First-principles data

KVMoO6 (space group #8) by DFT-r2SCAN -> net magnetisation 0.00 μB per formula unit
MnSn2 (space group #70) by DFT-r2SCAN (remark: not the ground state) -> net magnetisation 3.41 μB per formula unit
MoRu3 (space group P63/mmc) by DFT-r2SCAN -> net magnetisation 0.00 μB per formula unit
NiAs-type CrTe by BEEF-vdW -> net magnetisation 4.00 μB per formula unit
AgIrCl2F4 (space group #12) by DFT-r2SCAN -> net magnetisation 1.98 μB per formula unit
WRu2B (space group Cmcm) by DFT-r2SCAN -> net magnetisation 0.00 μB per formula unit
C12H10CuN12 (space group #2) by mTASK -> net magnetisation 1.00 μB per formula unit
TiVSn2S8 (space group #164) by DFT (LDA) (remark: another spin order may be lower) -> net magnetisation 1.01 μB per formula unit
Zn3TeSe2 (space group #9) by r2SCANh -> net magnetisation 0.00 μB per formula unit
Li4UO5 (space group #87) by r2SCAN+U -> net magnetisation 0.00 μB per formula unit
Sc5VN6 (space group #12) by DFT-r2SCAN -> net magnetisation 0.00 μB per formula unit
KRbMnF5 (space group #47) by DFT-HSE06 (remark: another spin order may be lower) -> net magnetisation 4.0 μB per formula unit